Simulation summary

ordered AlSb₀.₅P₀.₅ (space group P4̄m2) by LDA (VWN) (remark: doubtful: it includes the strain energy of another functional's geometry) → ΔH_mix relative to AlSb (F4̄3m) and AlP (F4̄3m) 67.71 meV per atom